Compound & Theory & Result \\
\hline
H in Cu with 2000 ppm Y at 300 °C & GGA-PBE & diffusion barrier 0.355 eV; trap binding energy 0.215 eV \\
H in Mo with 20 ppm of Zr impurities at 265 °C & VASP (PBEsol) & diffusion barrier 0.112 eV; trap binding energy 0.182 eV; log10 of the effective diffusion coefficient in m² s⁻¹ -8.117 \\